Computed values

* BiSrO₂I (space group I4mm): HSE06 with spin-orbit coupling uniaxial spin fraction at the CB edge (HSE06) 50 %, CBM spin splitting (HSE06) 400 meV, E_g (HSE06+SOC) 2.43 eV, VB-edge spin splitting Δ_v from HSE06 0.000 meV, Rashba parameter at the conduction band minimum (HSE06) 1.80 eV Å, Rashba spin-orbit coupling parameter at the top of the valence band in HSE06 0.00 eV Å
* AgHg2GaTe4 (space group Cm): HSE06 with spin-orbit coupling uniaxial spin fraction at the CB edge (HSE06) 60 %, CBM spin splitting (HSE06) 3 meV, Rashba parameter at the conduction band minimum (HSE06) 0.76 eV Å, overall uniaxial spin fraction at the conduction band minimum in HSE06 60 %